Simulation summary

Task: estimate the rev-vdW-DF2 result for orthorhombic SbAsTe3 [Cmc21, no. 36].
Answer: conventional cell volume 625.8 Å³ and number of atoms in the cell 20

Q: What does DFT-r2SCAN give for BeZnSe2 [P3m1]?
A: The conventional cell volume (Z = 1) is 79.61 Å³.

Q: What does DFT-r2SCAN give for trigonal Rb2ScInO4 [P-3m1, no. 164]?
A: The conventional cell volume (Z = 1) is 120.4 Å³ and the volume per atom is 15.05 Å³.

Task: estimate the r2SCANh result for tetragonal ReBe16Sn15As32 [P-4, no. 81].
Answer: conventional cell volume (64 atoms) 1411 Å³

Task: estimate the PBE+D3(BJ) result for trigonal HfSn3Se8 [P-3m1, no. 164].
Answer: conventional cell volume 303.9 Å³ and number of formula units Z 1

Task: estimate the r2SCAN+U result for monoclinic MgVICl3 [P2/m, no. 10].
Answer: conventional cell volume (Z = 2) 311.5 Å³

Task: estimate the rigid-ion Morse (force field) result for rhombohedral Mg2TiGeO6 [R3, no. 146].
Answer: conventional cell volume (hexagonal axes, Z = 3) 307.3 Å³

Task: estimate the SevenNet-l3i5 (machine-learned potential) result for defect chalcopyrite CdIn2Te4.
Answer: conventional cell volume 524.2 Å³ and number of formula units Z 2

Q: What does DFT-HSE06 give for orthorhombic Fr3RbCuAg3 [Fmmm, no. 69]?
A: The conventional cell volume (Z = 8) is 2983 Å³.

Task: estimate the PET-MAD-S 1.6+D3(BJ) (machine-learned potential) result for monoclinic PbSbSe2I [C2/m, no. 12].
Answer: conventional cell volume 652.7 Å³ and number of formula units Z 4

Task: estimate the DFT-PBE result for trigonal Zr2HfO6 [P-3m1, no. 164].
Answer: conventional cell volume (9 atoms) 99.80 Å³

Q: What does DFT-PBE give for Al3InN4 [Pm-3m]?
A: The conventional cell volume (8 atoms) is 78.68 Å³ and the volume per atom is 9.834 Å³.